Simulation summary

Crystal & Space group & Functional & ρ [g/cm³] & Energy above the convex hull of competing phases [meV/atom] & Cohesive energy of the solid [eV/atom] & Density of states at the Fermi level [per eV per atom] \\
\hline
In2Bi2Se5 & P-3m1, no. 164 & r²SCAN+rVV10 & 7.09 & 59 & 3.14 & 0.16 \\